{"formula": "Ca3LaMg8", "sg": "R3m", "xc": "DFT-r2SCAN", "energy above the convex hull [meV per atom]": 4, "atomization energy per atom [eV/atom]": 2.12, "D(EF) [per eV per atom]": 0.66, "bare electronic specific heat coefficient γ [mJ/(mol K²)]": 18.6, "theoretical density [g/cm³]": 2.22}
{"formula": "Au4Cu3Mg", "sg": "Pmma", "xc": "DFT-r2SCAN", "energy above the convex hull [meV per atom]": 32, "atomization energy per atom [eV/atom]": 3.58, "D(EF) [per eV per atom]": 0.29, "bare electronic specific heat coefficient γ [mJ/(mol K²)]": 5.52, "theoretical density [g/cm³]": 13.74, "energy of formation including the spin-orbit interaction [eV/atom]": -0.203}
{"formula": "CoGaLa", "sg": "C2/m", "xc": "DFT-r2SCAN", "energy above the convex hull [meV per atom]": 57, "atomization energy per atom [eV/atom]": 4.24, "D(EF) [per eV per atom]": 0.59, "bare electronic specific heat coefficient γ [mJ/(mol K²)]": 4.20, "theoretical density [g/cm³]": 7.41}
{"formula": "InPd5Si", "sg": "P4/mmm", "xc": "DFT-r2SCAN", "energy above the convex hull [meV per atom]": 0.0, "atomization energy per atom [eV/atom]": 4.55, "D(EF) [per eV per atom]": 0.27, "bare electronic specific heat coefficient γ [mJ/(mol K²)]": 4.48, "theoretical density [g/cm³]": 10.23}
{"formula": "La7NiPt4", "sg": "Cm", "xc": "DFT-r2SCAN", "energy above the convex hull [meV per atom]": 33, "atomization energy per atom [eV/atom]": 5.47, "D(EF) [per eV per atom]": 0.80, "bare electronic specific heat coefficient γ [mJ/(mol K²)]": 22.7, "theoretical density [g/cm³]": 8.60, "energy of formation including the spin-orbit interaction [eV/atom]": -0.873}
{"formula": "CaCr2O2(PO4)2", "sg": "Fddd", "xc": "r²SCAN+U", "energy above the convex hull [meV per atom]": 20, "D(EF) [per eV per atom]": 0.10, "bare electronic specific heat coefficient γ [mJ/(mol K²)]": 3.5, "theoretical density [g/cm³]": 3.78}
{"formula": "Mn2Si3Y", "sg": "Cmcm", "xc": "DFT-r2SCAN", "energy above the convex hull [meV per atom]": 72, "atomization energy per atom [eV/atom]": 4.56, "D(EF) [per eV per atom]": 0.33, "bare electronic specific heat coefficient γ [mJ/(mol K²)]": 4.62, "theoretical density [g/cm³]": 5.18}
{"formula": "As3Ca2Pd9", "sg": "C2/c", "xc": "DFT-r2SCAN", "energy above the convex hull [meV per atom]": 20, "atomization energy per atom [eV/atom]": 4.18, "D(EF) [per eV per atom]": 0.49, "bare electronic specific heat coefficient γ [mJ/(mol K²)]": 16.2, "theoretical density [g/cm³]": 8.91}
{"formula": "MoPtRh2", "sg": "Ama2", "xc": "DFT-r2SCAN", "energy above the convex hull [meV per atom]": 26, "atomization energy per atom [eV/atom]": 5.81, "D(EF) [per eV per atom]": 0.86, "bare electronic specific heat coefficient γ [mJ/(mol K²)]": 8.12, "theoretical density [g/cm³]": 14.32, "energy of formation including the spin-orbit interaction [eV/atom]": -0.262}
{"formula": "CrMo3", "sg": "Cmmm", "xc": "DFT-r2SCAN", "energy above the convex hull [meV per atom]": 82, "atomization energy per atom [eV/atom]": 5.01, "D(EF) [per eV per atom]": 0.33, "bare electronic specific heat coefficient γ [mJ/(mol K²)]": 3.16, "theoretical density [g/cm³]": 9.39}
{"formula": "Cu2Se4V", "sg": "P-42m", "xc": "r²SCAN+rVV10", "energy above the convex hull [meV per atom]": 81, "atomization energy per atom [eV/atom]": 3.89, "D(EF) [per eV per atom]": 0.77, "bare electronic specific heat coefficient γ [mJ/(mol K²)]": 12.67, "theoretical density [g/cm³]": 5.09}
{"formula": "AsPtV6", "sg": "Pm-3", "xc": "DFT-r2SCAN", "energy above the convex hull [meV per atom]": 46, "atomization energy per atom [eV/atom]": 5.04, "D(EF) [per eV per atom]": 1.10, "bare electronic specific heat coefficient γ [mJ/(mol K²)]": 20.80, "theoretical density [g/cm³]": 8.84, "energy of formation including the spin-orbit interaction [eV/atom]": -0.470}
{"formula": "CoPt12Zn3", "sg": "P4/mmm", "xc": "DFT-r2SCAN", "energy above the convex hull [meV per atom]": 0.0, "atomization energy per atom [eV/atom]": 5.14, "D(EF) [per eV per atom]": 0.76, "bare electronic specific heat coefficient γ [mJ/(mol K²)]": 28.6, "theoretical density [g/cm³]": 18.34, "energy of formation including the spin-orbit interaction [eV/atom]": -0.288}
{"formula": "Sr2Pd2Sn3", "sg": "C2/m", "xc": "DFT-r2SCAN", "energy above the convex hull [meV per atom]": 90, "atomization energy per atom [eV/atom]": 3.75, "D(EF) [per eV per atom]": 0.48, "bare electronic specific heat coefficient γ [mJ/(mol K²)]": 7.98, "theoretical density [g/cm³]": 6.97, "energy of formation including the spin-orbit interaction [eV/atom]": -0.667}
{"formula": "Au3Ca4In", "sg": "Pmmm", "xc": "DFT-r2SCAN", "energy above the convex hull [meV per atom]": 48, "atomization energy per atom [eV/atom]": 3.36, "D(EF) [per eV per atom]": 0.45, "bare electronic specific heat coefficient γ [mJ/(mol K²)]": 8.40, "theoretical density [g/cm³]": 7.31, "energy of formation including the spin-orbit interaction [eV/atom]": -0.741}
{"formula": "As2Rh5Y2", "sg": "P4/mmm", "xc": "DFT-r2SCAN", "energy above the convex hull [meV per atom]": 48, "atomization energy per atom [eV/atom]": 5.43, "D(EF) [per eV per atom]": 0.46, "bare electronic specific heat coefficient γ [mJ/(mol K²)]": 9.72, "theoretical density [g/cm³]": 9.10}